First-principles data

We ran r2SCAN+U on MnAu2F8 (P21/c, #14) and found that its elastic constant (C11) is 49.0 GPa, its elastic constant (C12) is 12.1 GPa, its elastic constant (C13) is 17.9 GPa, its elastic constant (C22) is 29.7 GPa, its elastic constant (C23) is 12.7 GPa and its elastic constant (C33) is 39.1 GPa.